Calculated properties

compound	symmetry	case	functional	remark	result
HgSbAs	P3m1	(11-20) surface plane, 21.8 Å film	DFT (r2SCAN)	-	surface energy 0.20 J/m²
BaCo2GeO6	C2/m	-	r²SCAN+U	-	formation energy -1.91 eV per atom
Sr2LiAgIn4Pb2	Amm2	-	DFT (PBEsol)	-	formation energy -0.34 eV per atom
CrC	Cmcm	-	DFT (PBEsol)	-	volume 7.9 Å³ per atom
Sr3Mg2Bi4	C2/m	-	r²SCAN+rVV10	-	elastic constant (C11) 59.2 GPa; elastic constant (C12) 20.1 GPa; elastic constant (C13) 16.6 GPa; elastic constant (C22) 62.7 GPa; elastic constant (C23) 30.8 GPa; elastic constant (C33) 55.7 GPa
MnCrTeO6	C2/c	-	r²SCAN+U shifted to the HSE06 gap	-	refractive index at long wavelengths 2.61; electronic permittivity 6.81; refractive index at 589 nm 2.24; birefringence at long wavelengths 0.299; birefringence at 589 nm 0.614; onset of direct absorption at 1 per μm 1.50 eV
a-Hf0.81Mg0.19O1.81	-	-	r²SCAN with HSE06's shift	a learned potential made the glass	calculated Tauc gap 5.519 eV; refractive index at 633 nm 2.037
CsHgGeSe3	C2/m	-	r²SCAN+rVV10	-	hole mass (at 7° from the normal to the bc plane) 1.1 m_e; hole mass (along b) 1.4 m_e; hole mass (at 7° from c) 5.6 m_e
YHfSi	P4/nmm	-	DFT (r2SCAN)	-	density 7.29 g/cm³; cohesive energy 5.73 eV/atom; states at Fermi level 0.588 per eV per atom
Cr2Fe5SiB2	P4/mbm	-	DFT (r2SCAN)	-	elastic constant (C11) 370 GPa; elastic constant (C12) 125 GPa; elastic constant (C13) 110 GPa; elastic constant (C33) 271 GPa; elastic constant (C44) 199 GPa; elastic constant (C66) 146 GPa
BiMgAuTe3	P21/m	-	r²SCAN+rVV10	-	plasma frequency 2.21 eV; rms Fermi velocity 4.67 ×10⁵ m/s; resistivity times mean free path 50.5 ×10⁻¹⁶ Ω m²; lowest plasma frequency 0.99 eV; highest plasma frequency 2.62 eV; resistivity times mean free path along best axis 33.0 ×10⁻¹⁶ Ω m²
Y6As3PSe2	C2/m	-	DFT (r2SCAN)	-	width of hyperbolic range 0.00 eV; mean interband ε2 from 800 to 2500 nm 1.6
SrVO3	P21/m	-	r²SCAN+U	-	effective density of valence states at 300 K 1e+20 per cm³; distance to the next valence band of its spin 0.39 eV; distance to the valence top of the other spin 2.31 eV
V12Ga3Ge	Pmmm	-	DFT (r2SCAN)	-	density 6.90 g/cm³; energy above competing phases 36 meV/atom; cohesive energy 4.53 eV/atom; states at Fermi level 1.08 per eV per atom
K3Zn2F7	I4/mmm	+1.6% biaxial strain in the (100) plane	DFT (PBEsol)	without LO-TO splitting	highest zone-center phonon frequency 432 cm⁻¹
ZrPo	P63/mmc	-	DFT (r2SCAN)	-	elastic constant (C11) 117 GPa; elastic constant (C12) 56.5 GPa; elastic constant (C13) 68.8 GPa; elastic constant (C33) 167 GPa; elastic constant (C44) 93.9 GPa
Ni (001) on CaWO4 (112) (scheelite type)	-	-	r²SCAN+rVV10 with HSE06 band edges	-	electron barrier 1.15 eV
ordered Cd0.5Zn0.5Te	R3m	self-localized electron	r²SCAN+rVV10	no self-trapped carrier was found	trapping energy 0.00 eV
K2Cd(SeO3)2	R-3m	N dopant on an O site	r²SCAN with HSE06 band edges	-	transition level above valence band (+1/0) 1.07 eV; transition level below conduction band (+1/0) 4.40 eV; transition level above valence band (0/-1) 2.26 eV; transition level below conduction band (0/-1) 3.21 eV
Sr2Cu3ZnGe4	P-4m2	-	DFT (r2SCAN)	-	bulk modulus 77 GPa
ordered Mg0.125Hg0.875Te	I-42m	-	PET-OMAD-S (machine-learned potential)	-	formation energy -0.22 eV per atom
ordered ZrSe0.5S1.5	C2/m	positive charge carriers (holes)	HSE06 + SOC	-	Seebeck coefficient at 600 K (doping 1e+18 per cm³) 608 μV/K; Seebeck coefficient at 600 K (doping 1e+19 per cm³) 413 μV/K; Seebeck coefficient at 600 K (doping 1e+20 per cm³) 233 μV/K; Seebeck coefficient at 600 K (doping 1e+21 per cm³) 84 μV/K
Na2CuAsS4	I-42m	-	WC	-	formation energy -0.49 eV per atom
BeTe	R-3m	-	r²SCAN+rVV10	-	calculated layer band gap 2.37 eV; calculated layer least direct gap 3.15 eV; calculated layer band gap with spin-orbit coupling 2.06 eV